Calculated properties

Crystal & Symmetry & Method & Result \\
\hline
MgPbSe2 & P4/mmm & PET-OMat-S (machine-learned potential) & conventional cell volume 104.6 Å³; number of formula units Z 1 \\
Cs$_{2}$Pd$_{3}$ThS$_{6}$ & Fmmm & r2SCAN+rVV10 & conventional cell volume (Z = 8) 2561 Å³ \\
CaBi2GeO6 & R3 & SevenNet-0 (machine-learned potential) & conventional cell volume (hexagonal axes, 30 atoms) 418.3 Å³ \\
Sr$_{12}$Lu$_{23}$InO$_{48}$ & Cm & DFT-r2SCAN & conventional cell volume 2360 Å³; number of formula units Z 2 \\